compound, symmetry, case, method, remark, result
tetragonal Zr2Si(101)/hexagonal TaSi2(0001) interface, -, -, r2SCAN+rVV10, -, work per unit area to separate the interface into two free surfaces 3.57 J m-2; smallest cross-interface atomic separation 2.45 Å; work function of Zr2Si minus that of TaSi2 -0.933 eV
Zr impurity in Pt at T = 850 K, -, -, r2SCAN, -, solute segregation energy at the strongest trapping site -0.367 eV; volume change per solute atom 4.293 Å³
Ba2Sr2P2O, I4/mmm, -, r2SCAN+rVV10 and r2SCAN, -, wavenumber ν̃ of the most intense IR line 129 cm-1; integrated IR intensity (strongest peak) 1963 km/mol; total intensity of the IR-active modes 4658 km/mol; max. polar LO freq. 387 cm-1
SrAl2P2, P63/mmc, -, r2SCAN, -, m_e* (∥ ab) 0.26 m_e; conduction-band effective mass along c 3.8 m_e
CaNi3(CO3)4, R32, -, HSE06, -, high-frequency dielectric constant ε_∞ 3.09; refractive index n 1.76; refractive index anisotropy (Δn) 0.209; electronic zero-frequency reflectivity R(0) 0.076; electronic polarizability volume 19.6 Å³ per formula unit
Na3UTi2S6, C2/m, -, r2SCAN, -, maximum integrated spin magnetization within an atomic sphere 2.10 Bohr magnetons
Fm-3m RbCl(110) on P63mc CdS(11-20), -, -, r2SCAN+rVV10, -, work per unit area to separate the interface into two free surfaces 0.323 J m-2; smallest cross-interface atomic separation 2.58 Å; dipole potential step across the interface -1.48 eV
Y5Zn4Ga, P4/mmm, -, r2SCAN, -, 400–700 nm absorption cross section per volume of a sphere in water in the small-particle limit 15 μm²/μm³; 700–1350 nm absorption cross section per volume of a sphere in water in the small-particle limit 5.1 μm²/μm³
Hf2ON2, P1, -, r2SCAN, -, m*_h (∥ [1−10]) 1.3 m_e; out-of-plane hole effective mass (⊥ ab) 1.5 m_e; m*_h (2° off [110]) 3.2 m_e
C7H11Cl4N2Sb, C2/c, -, r2SCAN+rVV10, -, formation energy -0.3 eV atom⁻¹
intermetallic PtAg, Pm-3m, -, SCAN, -, DOS near E_F (about ±0.2 eV) 1.156 states/eV per atom; average band velocity magnitude at E_F 3.299 10⁵ m/s
Li5AgCu4, Cmmm, -, r2SCAN, -, DOS near E_F (about ±0.4 eV) 0.301 states/eV per atom; highest phonon frequency at q = 0 for the cell used in the calculation 446.4 cm-1
potassium titanium fluoride KTi2F7, P2/m, -, r2SCAN+U shifted to the HSE06 gap, -, refractive index n along [010] at λ = 589 nm 1.53; refractive index at 589 nm at 6° to the c axis 1.55; RI at 589 nm (almost normal to the bc plane) 1.58
MoSn15Ge16Si31As, P1, -, r2SCANh, the magnetic order is undecided, net magnetization 0.0 Bohr magnetons per atom
strontium palladium germanide SrPd3Ge2, Imma, -, r2SCAN, -, imaginary part of the dielectric constant due to interband transitions at 3 eV 8.6; imaginary part of the dielectric constant due to interband transitions at 5 eV 7.2
ZnSnAsP, I212121, "interstitial H, in the growth that favours it most", r2SCAN with HSE06 band edges, -, formation energy (E_F = E_g/2) 1.43 eV